Calculated properties

crystal  symmetry  system  theory  remark  result
Hf-V-W compound Hf3V8W  P3m1, #156  -  r2SCAN  -  PDOS(E_F) of hafnium 5d orbitals per eV per atom of Hf 1.22; PDOS(E_F) of vanadium 3d orbitals per eV per atom of V 1.35; PDOS(E_F) of tungsten 5d orbitals per eV per atom of W 0.72
lithium barium bismuth selenide (LiBaBiSe3)  P21/m, #11  -  r²SCAN+rVV10  -  principal component of the electric field gradient at the lithium site 0.033 ×10²¹ V/m²; EFG asymmetry parameter η at the Li site 0.52; Li quadrupolar coupling constant C_Q (absolute value) 0.032 MHz; highest pure quadrupole resonance frequency of lithium 0.017 MHz; principal component of the electric field gradient at the barium site 4.30 ×10²¹ V/m²; EFG asymmetry parameter η at the Ba site 0.93
sodium copper molybdenum oxide (Na4CuMo3O12)  P-1, #2  -  HSE06  -  maximum magnitude of the atomic-sphere moment μ(Cu) 0.76 Bohr magnetons
LaTiOSe2  C2/m  -  r2SCAN  -  avg. Bader vol. (La) 19.5 Å³; avg. Bader vol. (Ti) 10.2 Å³; avg. Bader vol. (O) 13.3 Å³; avg. Bader vol. (Se) 28.1 Å³
HfZr3O8  P1  O vacancy, site 1a at 0.34 0.36 0.4  r²SCAN with HSE06 band edges  further charges may be stable  (1−/2−) charge transition level above the VBM 4.95 eV; (1−/2−) charge transition level below the CBM 0.59 eV
manganese aluminum silicide (MnAlSi)  I4mm, #107  -  r2SCAN  -  dω/dP of the highest-frequency phonon 3.5 cm-1/GPa; −d ln ω_max/d ln V 1.30; lowest Grüneisen parameter among modes from 50 cm-1 upward 1.3; K 188 GPa
Mg-Nb-Rh compound MgNb2Rh2  P4/mbm, #127  -  r2SCAN  -  interstitial electron count per f.u. 0.06
nickel rhodium telluride (NiRh2Te2)  Ibam, #72  -  r2SCAN  -  free-carrier plasma energy without interband screening 2.94 eV; lowest bare plasma energy over all polarisations 2.54 eV; lowest plasmon energy 19.27 eV; LSPR quality factor −ε′/ε″ (λ = 633 nm) 0.02; opaque-surface solar absorptance α_sol 41 %; visible transmittance T_vis at a film thickness of 10 nm 20 %
SnSi3CGe3  Pmm2, #25  neutral missing C atom, 32-atom simulation cell  r2SCAN  -  mean outward relaxation of the nearest neighbours around the defect -0.095 Å; largest displacement of a host atom 0.639 Å
PtCoO2 (0001) grown on ZrTe (10-11)  -  -  r²SCAN+rVV10  -  shortest film–substrate distance 2.41 Å
barium strontium gallium arsenide (Ba2SrGa2As4)  C2/m, #12  -  r²SCAN+rVV10  -  C46 -0.3 GPa
strontium magnesium silicide (SrMg5Si3)  Cmcm, #63  -  r2SCAN  -  interband contribution to ε_2 at 0.5 eV 0.25; interband contribution to ε_2 at 0.75 eV 0.80; interband contribution to ε_2 at 1 eV 1.6; interband contribution to ε_2 at 1.25 eV 5.0; interband contribution to ε_2 at 1.5 eV 9.7; interband contribution to ε_2 at 2 eV 23
indium gallium zinc oxide (InGaZnO4)  P2/m, #10  vacancy–Sn complex (v_{Ga}–Sn_{In}), ordered alloy structure  HSE06  -  metastable (0/1−) charge transition level above the VBM 1.05 eV; metastable (0/1−) charge transition level below the CBM 1.93 eV
C42H24N4  P-1, #2  -  r²SCAN+rVV10  -  electron effective mass along a 0.69 m₀; electron effective mass at 17° from the normal to the ab plane 13 m₀
indium tantalum sulfide (InTa3S6)  P63/mcm, #193  -  r2SCAN  -  In 5s orbital occupancy per atom 1.9; mean energy of the filled indium 5s states measured from the Fermi level -3.03 eV; In 5p orbital occupancy per atom 0.9; Ta 5d orbital occupancy per atom 3.9; S 3p orbital occupancy per atom 4.5; mean energy of the filled sulfur 3p states measured from the Fermi level -3.58 eV
LaSiF7  P21/c, #14  -  r2SCAN  -  maximum phonon frequency 842 cm⁻¹; ω_LO,max at Γ 842 cm⁻¹; arithmetic mean of the phonon frequencies 338 cm⁻¹; Debye temperature θ_D from the average phonon frequency 649 K; largest phonon band gap 121 cm⁻¹; ZPE 62.9 meV atom⁻¹